| Crystal | Symmetry | Functional | E_hull [meV/atom] | Atomization energy per atom [eV atom⁻¹] | Calculated density [g/cm³] |
|---|---|---|---|---|---|
| VCdCsO4 | P21 | r2SCAN | 0.0 | 4.73 | 4.37 |